Task: estimate the HSE result for NiPdF$_6$ in R$\bar{3}$, rhombohedral.
Answer: calculated band gap 3.36 eV